## Ho₆Ir₂Au [P-6, No. 174]
r2SCAN results
remark: 4f moments left out
net moment: 0.00 μB/formula unit

## Sc₂BiTe [Pbcm, No. 57]
r2SCAN results
magnetic moment: 0.00 μB per formula unit

## Li2ScMnSe4 [P2/m]
HSE06 results
magnetic moment: 4.0 μB per formula unit

## Li₂MnF₆ (lithium hexafluoromanganate(IV)) [P-31c, No. 163]
r2SCAN results
remark: another spin order may be lower
magnetic moment per formula unit: 3.00 μB

## MgCr₂O₄ (magnesium chromite) [I4₁/amd, No. 141]
PBE+U results
magnetic moment per formula unit: 0.00 μB

## Tl₅Se₃ [R-3m, No. 166]
PBEsol results
total magnetic moment per formula unit: 0.00 μB

## Na3BSe3 [P63/m]
HSE06 results
total magnetic moment: 0.00 μB/formula unit

## AuRuF₆ [R-3, No. 148]
r2SCAN results
total spin moment: 3.00 μB/formula unit

## MnRh₇ [Fm-3m, No. 225]
PBEsol results
total magnetic moment: 0.00 μB per formula unit

## MnPd₄Cu₂Te [R-3m, No. 166]
r2SCAN results
magnetic moment: 0.00 μB/formula unit

## Sc₅Zr₂Ta₃Os₁₀ [R3m, No. 160]
r2SCAN results
net magnetic moment: 0.00 μB per formula unit

## Li₂Te (lithium telluride) [P4/nmm, No. 129]
r2SCAN+rVV10 results
total spin moment per formula unit: 0.00 μB

## NbCr₂RuC₂ [P4mm, No. 99]
LDA results
total magnetic moment: 0.45 μB per formula unit

## Li₅Sn₂Bi [P4/mmm, No. 123]
r2SCAN+rVV10 results
magnetic moment: 0.00 μB per formula unit

## Mn2Co [Imma]
r2SCAN results
magnetic moment: 4.96 μB/formula unit

## CuAl₂Sn₂P₅ [C2, No. 5]
r2SCAN results
magnetic moment per formula unit: 0.00 μB

## FeCrRh2O6 [R3]
r2SCAN+U results
magnetic moment: 2.0 μB per formula unit

## Sr₅Ga₂Sb [I4/mcm, No. 140]
r2SCAN results
magnetic moment: 2.30 μB/formula unit

## Co₄Al₃Fe [P4/mmm, No. 123]
PBE results
magnetic moment: 5.29 μB/formula unit

## LaMg3Rh [P21/m]
r2SCAN results
magnetic moment per formula unit: 0.00 μB

## In₂SeS [R3m, No. 160]
optB86b-vdW results
net magnetic moment: 0.00 μB/formula unit

## Fe₂NiSi [P4/mmm, No. 123]
MS1 results
total magnetic moment: 4.31 μB/formula unit

## Be4HgPo4Te [I-4]
r2SCAN results
net magnetic moment: 0.00 μB per formula unit

## NdNb₂Al₄ [I4/mmm, No. 139]
PBEsol results
remark: doubtful; another spin order may be lower
total magnetic moment: 3.39 μB/formula unit